{"formula": "(OF2)(SF6)", "sg": "P1", "xc": "the Bethe-Salpeter equation for an X-ray absorption spectrum (on r2SCAN's bands)", "cross-section at the first peak of the O K edge by the Bethe-Salpeter equation [Mb]": 10.75}